Computed values

Compound & Symmetry & Case & Method & Isomer shift against Ir metal (Ir) [mm/s] \\
\hline
trigonal IrO$_6$PuSr & No. 163 & 193Ir Mössbauer resonance & r2SCAN meta-GGA & -0.09 \\
orthorhombic Al$_3$Cu$_2$Hf$_2$IrZr & No. 38 & 193Ir Mössbauer resonance & r2SCAN meta-GGA & 1.39 \\
CeIrSi2 & Cmcm & 193Ir Mössbauer spectrum & r2SCAN meta-GGA & 1.09 \\
monoclinic Ag$_3$F$_6$Ir & No. 14 & 193Ir Mössbauer resonance & r2SCAN meta-GGA & -3.12 \\
tetragonal AcBeIrN & No. 129 & 193Ir Mössbauer resonance & r2SCAN meta-GGA & 1.08 \\
tetragonal Ga$_4$Ir$_4$Ni$_5$ & No. 87 & 193Ir Mössbauer resonance & r2SCAN meta-GGA & -0.22 \\
rhombohedral F$_6$IrPd & No. 148 & 193Ir Mössbauer resonance & r2SCAN meta-GGA & -1.72 \\
rhombohedral IrPtTe$_6$ & No. 148 & 193Ir Mössbauer resonance & r²SCAN+rVV10 & -0.61 \\